Simulation summary

Nd2GeO5 (P21/c); r2SCAN meta-GGA; unit cell volume (Z = 4) 464.6 Å³
TaPt₃Se₈ (C2/m); rVV10; unit cell volume (Z = 2) 547.6 Å³; volume per atom 22.82 Å³
monoclinic MoTe₂; PBE+D3(BJ); unit cell volume (12 atoms) 290.8 Å³
In₂O (Pn-3m); PBE+SOC; unit cell volume (6 atoms) 135.8 Å³
ScGe (Cmcm); DFT (PBEsol); unit cell volume (Z = 4) 148.7 Å³
TaWSe₂Te₂ (P3m1); rev-vdW-DF2; unit cell volume 142.6 Å³; number of formula units Z 1; volume per atom 23.77 Å³
LiNb₂O₅ (Cmcm); r2SCAN meta-GGA; unit cell volume 400.6 Å³; number of formula units Z 4
TiNbC (P3m1); vdW-DF-cx; unit cell volume (Z = 1) 39.87 Å³
Ti₂N₂ICl (Pmm2); rev-vdW-DF2; unit cell volume 112.3 Å³; number of formula units Z 1; volume per atom 18.71 Å³
Ti₃GeO₈ (C222); HSEsol; unit cell volume 261.1 Å³; number of atoms in the cell 24
BSeF (R3m); DFT-LDA; unit cell volume (hexagonal axes, Z = 3) 135.9 Å³
Sc3Li4 (I4/mmm); r2SCAN meta-GGA; unit cell volume (14 atoms) 300.7 Å³; volume per atom 21.48 Å³
Ba₃WS₆ (Fm-3m); PET-OMat-S (machine-learned potential); unit cell volume 1183 Å³; number of formula units Z 4
CuHCl2F (Pnma); DFT (PBEsol); unit cell volume 327.8 Å³; number of formula units Z 4; volume per atom 16.39 Å³
ilmenite-type AgBiO₃; r2SCAN meta-GGA; unit cell volume (hexagonal axes, 30 atoms) 441.9 Å³
Sn3PtSe8 (R-3m); DFT (PBEsol); unit cell volume (hexagonal axes) 926.8 Å³; number of atoms in the cell 36